orthorhombic Tm2Ni3B6 (No. 65)
functional: DFT (r2SCAN)
interband ε2 (3 eV): 12
interband ε2 (5 eV): 6.1

monoclinic Sc6As3P2Te (No. 12)
functional: DFT (r2SCAN)
interband ε2 (3 eV): 12
interband ε2 (5 eV): 9.4

orthorhombic Ca5Pd2Au2 (No. 64)
functional: DFT (r2SCAN)
interband ε2 (3 eV): 5.9
interband ε2 (5 eV): 3.9

Sc5Mg2Ir2In (P4/mbm)
functional: DFT (r2SCAN)
interband ε2 (3 eV): 12
interband ε2 (5 eV): 9.3

orthorhombic Sc2MgIn5 (No. 55)
functional: DFT (r2SCAN)
interband ε2 (3 eV): 14
interband ε2 (5 eV): 7.1

tetragonal BaZnGaAl2 (No. 107)
functional: DFT (r2SCAN)
interband ε2 (3 eV): 18
interband ε2 (5 eV): 5.7

tetragonal ScMgIrPd (No. 99)
functional: DFT (r2SCAN)
interband ε2 (3 eV): 8.3
interband ε2 (5 eV): 9.9

tetragonal Cr2MnAl (No. 99)
functional: DFT (r2SCAN)
interband ε2 (3 eV): 19
interband ε2 (5 eV): 8.7

orthorhombic La2PdPtZn4 (No. 38)
functional: DFT (r2SCAN)
interband ε2 (0.5 eV): 70
interband ε2 (0.75 eV): 39
interband ε2 (1 eV): 29
interband ε2 (1.25 eV): 24
interband ε2 (1.5 eV): 20
interband ε2 (2 eV): 22

tetragonal Zn12Sn (No. 139)
functional: DFT (r2SCAN)
interband ε2 (0.5 eV): 238
interband ε2 (0.75 eV): 164
interband ε2 (1 eV): 102
interband ε2 (1.25 eV): 74
interband ε2 (1.5 eV): 50
interband ε2 (2 eV): 25

monoclinic Zr5TaC6 (No. 12)
functional: DFT (r2SCAN)
interband ε2 (0.5 eV): 5.6
interband ε2 (0.75 eV): 9.8
interband ε2 (1 eV): 8.1
interband ε2 (1.25 eV): 9.0
interband ε2 (1.5 eV): 12
interband ε2 (2 eV): 13

Ni2RuZn (P4/mmm)
functional: DFT (r2SCAN)
interband ε2 (3 eV): 15
interband ε2 (5 eV): 7.1

monoclinic Ag5Au6Zn (No. 12)
functional: DFT (r2SCAN)
interband ε2 (3 eV): 5.5
interband ε2 (5 eV): 4.3

tetragonal DyOs2Si2 (No. 139)
functional: DFT (r2SCAN)
interband ε2 (3 eV): 11
interband ε2 (5 eV): 10

trigonal ordered Zr0.25Ti0.75As (No. 156)
functional: DFT (r2SCAN)
interband ε2 (0.5 eV): 50
interband ε2 (0.75 eV): 43
interband ε2 (1 eV): 36
interband ε2 (1.25 eV): 33
interband ε2 (1.5 eV): 23
interband ε2 (2 eV): 16

tetragonal Zr2TaC3 (No. 139)
functional: DFT (r2SCAN)
interband ε2 (0.5 eV): 12
interband ε2 (0.75 eV): 15
interband ε2 (1 eV): 6.7
interband ε2 (1.25 eV): 6.5
interband ε2 (1.5 eV): 6.3
interband ε2 (2 eV): 7.7

rhombohedral ordered Zr0.75Ti0.25Al2 (No. 160)
functional: DFT (r2SCAN)
interband ε2 (0.5 eV): 62
interband ε2 (0.75 eV): 45
interband ε2 (1 eV): 34
interband ε2 (1.25 eV): 32
interband ε2 (1.5 eV): 32
interband ε2 (2 eV): 26

monoclinic Ba2Au6ZnBi (No. 12)
functional: DFT (r2SCAN)
interband ε2 (0.5 eV): 59
interband ε2 (0.75 eV): 37
interband ε2 (1 eV): 28
interband ε2 (1.25 eV): 31
interband ε2 (1.5 eV): 28
interband ε2 (2 eV): 14

cubic Co2ZnAl (No. 225)
functional: DFT (r2SCAN)
interband ε2 (3 eV): 8.8
interband ε2 (5 eV): 15

monoclinic Mg8Rh2In (No. 12)
functional: DFT (r2SCAN)
interband ε2 (3 eV): 7.7
interband ε2 (5 eV): 2.7

monoclinic Ca2AuZnN (No. 11)
functional: DFT (r2SCAN)
interband ε2 (3 eV): 6.6
interband ε2 (5 eV): 5.5

Ba2BiSe4 (Pbam)
functional: r2SCAN+rVV10
interband ε2 (0.5 eV): 12
interband ε2 (0.75 eV): 12
interband ε2 (1 eV): 7.7
interband ε2 (1.25 eV): 4.2
interband ε2 (1.5 eV): 1.8
interband ε2 (2 eV): 1.2

tetragonal ordered In0.2Ga0.4Al0.4 (No. 127)
functional: DFT (r2SCAN)
interband ε2 (3 eV): 5.6
interband ε2 (5 eV): 1.0

tetragonal YNiCuSn2 (No. 119)
functional: DFT (r2SCAN)
interband ε2 (3 eV): 13
interband ε2 (5 eV): 9.6

orthorhombic Nb2IrGa (No. 47)
functional: DFT (r2SCAN)
interband ε2 (0.5 eV): 41
interband ε2 (0.75 eV): 46
interband ε2 (1 eV): 30
interband ε2 (1.25 eV): 23
interband ε2 (1.5 eV): 21
interband ε2 (2 eV): 21

Ti2W2Rh (I4/mmm)
functional: DFT (r2SCAN)
interband ε2 (0.5 eV): 59
interband ε2 (0.75 eV): 51
interband ε2 (1 eV): 48
interband ε2 (1.25 eV): 42
interband ε2 (1.5 eV): 40
interband ε2 (2 eV): 32

monoclinic MgSnSb (No. 8)
functional: r2SCAN+rVV10
interband ε2 (3 eV): 20
interband ε2 (5 eV): 7.3

Rh3PdAl4 (P4/mmm)
functional: DFT (r2SCAN)
interband ε2 (0.5 eV): 47
interband ε2 (0.75 eV): 50
interband ε2 (1 eV): 34
interband ε2 (1.25 eV): 19
interband ε2 (1.5 eV): 15
interband ε2 (2 eV): 11

Ag4Zn8Al (Pmm2)
functional: DFT (r2SCAN)
interband ε2 (3 eV): 13
interband ε2 (5 eV): 2.8

trigonal MnIrBr6 (No. 162)
functional: r2SCAN+U+rVV10
interband ε2 (0.5 eV): 5.7
interband ε2 (0.75 eV): 4.4
interband ε2 (1 eV): 1.5
interband ε2 (1.25 eV): 0.89
interband ε2 (1.5 eV): 1.3
interband ε2 (2 eV): 0.41

tetragonal HfIrAu (No. 107)
functional: DFT (r2SCAN)
interband ε2 (0.5 eV): 48
interband ε2 (0.75 eV): 54
interband ε2 (1 eV): 32
interband ε2 (1.25 eV): 15
interband ε2 (1.5 eV): 11
interband ε2 (2 eV): 11

orthorhombic LaSn2Se4 (No. 63)
functional: r2SCAN+rVV10
interband ε2 (0.5 eV): 12
interband ε2 (0.75 eV): 6.1
interband ε2 (1 eV): 2.5
interband ε2 (1.25 eV): 1.3
interband ε2 (1.5 eV): 1.4
interband ε2 (2 eV): 7.8